| Crystal | Symmetry | Functional | Result |
|---|---|---|---|
| Au4Ge3Si3 | P-6m2 | PBE | unit cell volume 196.3 Å³; number of formula units Z 1 |
| indium gallium aluminum phosphide (InGaAlP3) | #8 | r²SCAN | unit cell volume (12 atoms) 263.9 Å³; volume per atom 21.99 Å³ |
| NbWMn2 | Fm-3m | r²SCAN | unit cell volume (Z = 4) 218.6 Å³ |
| orthorhombic Cu2GeSe3 | - | HSE12s | unit cell volume (Z = 2) 263.3 Å³; volume per atom 21.95 Å³ |
| BaMnPuO6 | P-31c | r²SCAN | unit cell volume 279.5 Å³; number of atoms in the cell 18; volume per atom 15.53 Å³ |
| strontium molybdenum oxide (SrMo2O4) | #123 | r²SCAN | unit cell volume 259.1 Å³; number of atoms in the cell 21; volume per atom 12.34 Å³ |
| indium bismuth fluoride (In2BiF) | #129 | LDA | unit cell volume 196.9 Å³; number of formula units Z 2 |
| ordered Cu2Zn0.5Cd0.5GeTe4 | #5 | PET-MAD-S 1.6 (machine-learned potential) | unit cell volume 896.3 Å³; number of atoms in the cell 32 |
| K2CuNbS4 | Fddd | revPBE+D3 | unit cell volume 1588 Å³; number of atoms in the cell 64 |
| VZn3 | P4/mmm | r²SCAN | unit cell volume (Z = 1) 55.60 Å³ |
| SnVO3F | #12 | r²SCAN+rVV10 | unit cell volume 256.3 Å³; number of atoms in the cell 24 |
| hafnium tantalum carbide (HfTa3C2) | #12 | rev-vdW-DF2 | unit cell volume 341.7 Å³; number of atoms in the cell 24 |
| Ti2NbCoIr2Al6 | #38 | PBEsol | unit cell volume 344.8 Å³; number of atoms in the cell 24 |
| TiPtIn | P63/mmc | HSE06 | unit cell volume 103.3 Å³; number of formula units Z 2; volume per atom 17.21 Å³ |
| tungsten carbide (W2C) | #162 | rSCAN | unit cell volume (9 atoms) 112.5 Å³; volume per atom 12.49 Å³ |
| ordered LiTa0.5Nb0.5O3 | #15 | PBEsol | unit cell volume (40 atoms) 477.1 Å³ |